r²SCAN gives GaAlC₂H₆Te₂ (P2) a ΔH_f of -0.30 eV per atom.
r²SCAN + SOC gives AlNi₄Mn₃ (I4/mmm) an orbital contribution to the Ni magnetic moment with spins oriented along the c axis of 0.042 μ_B and a m_orb(Ni) for M ∥ a of 0.035 μ_B.
HSE predicts that InAlO3 (P63/mmc) has a theoretical E_g^dir of 4.44 eV, a density of 5.83 g/cm3 and an energy relative to competing phases of 36 meV per atom.
r²SCAN+rVV10 predicts that a (1 0 1) slab of Bi₃Sr₆O₂ (I4/mmm) (terminated by Sr over O) has a mean of the two principal surface stresses (tension positive) of 0.6 N/m.
MACE-MPA-0 (machine-learned potential) predicts that Mn6FeGaC2 (Fm-3m) (remark: without LO-TO splitting) has a top zone-centre optical mode of 566 cm-1.
r²SCAN predicts that a (1 1 0) slab of CuAuYMg (F4̄3m) (slab thickness = 4.7 Å) has an average DOS within approximately ±0.2 eV of the Fermi level of 0.876 states/eV per atom.
r²SCAN gives BiCeOSe₂ (P4/nmm) an unsigned quadrupole coupling constant (QCC) of O of 0.090 MHz and a highest nuclear quadrupole resonance frequency of oxygen of 0.024 MHz.
r²SCAN gives ZnAgF₃ (P4/mbm) (remark: has imaginary modes; without LO-TO splitting) a top zone-centre optical mode of 472 cm-1.